Simulation summary

optB88-vdW gives PtTiCuAl (space group P4_2/mmc) a unit cell volume of 115.5 Å³ and a number of formula units Z of 2.
DFT-r2SCAN predicts that Sc2GaSn3 (space group I4_1/amd) has a unit cell volume (24 atoms) of 529.9 Å³.
DFT-PBEsol gives KTaO2 (space group R3m) a unit cell volume (hexagonal axes, 12 atoms) of 149.8 Å³ and a volume per atom of 12.48 Å³.
DFT-PBE gives Ho3Ta2B10 (space group C2/m) a unit cell volume of 315.9 Å³ and a number of atoms in the cell of 30.
DFT-r2SCAN predicts that LaPt (space group P6_3/mmc) has a unit cell volume (Z = 2) of 106.4 Å³ and a volume per atom of 26.61 Å³.
r2SCAN+rVV10 predicts that V5W4Cr (space group P4/mmm) has a unit cell volume of 139.0 Å³ and a number of atoms in the cell of 10.
PET-OMat-S (machine-learned potential) gives Mg2LaHg2 (space group Fmmm) a unit cell volume (20 atoms) of 514.3 Å³.
SevenNet-0 (machine-learned potential) predicts that SiGe (space group P-6m2) has a unit cell volume of 175.7 Å³ and a number of formula units Z of 4.